{"compound": "Sc3IrGa3Sn2", "space_group": "P-62m", "method": "r²SCAN", "formation energy relative to the convex hull [meV atom⁻¹]": 28, "cohesive energy of the solid [eV/atom]": 4.50, "N(E_F) [per eV per atom]": 0.26, "bare Sommerfeld coefficient [mJ/(mol K²)]": 5.58, "ρ [g cm⁻³]": 7.30, "formation energy with SOC [eV/atom]": -0.698}